| Compound | Symmetry | System | Theory | Zero-frequency IPA refractive index n(0) | Independent-particle birefringence Δn in the long-wavelength limit |
|---|---|---|---|---|---|
| TlAg15Ga16Se24S8 | P1, #1 | gap: HSE06, wavelength: 589, thickness: 500 | r2SCAN with independent particles and HSE06's gap, at long wavelengths | 2.64 | 0.076 |
| In4SnS8 | R3m, #160 | gap: own, wavelength: 589, thickness: 500 | r2SCAN with independent particles and HSEsol's gap, at long wavelengths | 2.541 | 0.022 |